First-principles data

* triclinic CsTiMoO4(AsO4) (P-1): r2SCAN net moment 0.00 μB/formula unit
* tetragonal Fe4Pd6ZnAg (I4/mmm): PBEsol (remark: another spin order may be lower) net moment 13.48 μB/formula unit